According to r²SCAN, monoclinic Sr3Ir2O7 in P2/c has a net magnetization of 0.00 μB/atom.
According to r²SCAN+SOC, hexagonal UAs in P6_3/mmc (initialized in the wurtzite phase) has a net magnetization of 1.40 μB/atom.
According to r²SCAN, monoclinic HfAl3Si in Cm has a net magnetization of 0.00 μB/atom.
At the r²SCAN+rVV10 level, rhombohedral Na2LiNpBr6 in R3 shows a net magnetization of 0.40 μB/atom.
At the r²SCAN level, monoclinic Th2C2Te in C2/c shows a net magnetization of 0.00 μB/atom.
According to LDA+SOC, Fe3Ge in Pm-3m (-0.8% biaxial strain in the (001) plane) has a net magnetization of 1.55 μB/atom. As measured, unstrained Fe3Ge (cubic, Pm-3m) has a saturation moment per atom of 1.65 μB.
At the r²SCAN level, Sc6CuAs2 in P-62m shows a net magnetization of 0.62 μB/atom.
According to r²SCAN, monoclinic CrFe2SnC in C2/m has a net magnetization of 0.00 μB/atom.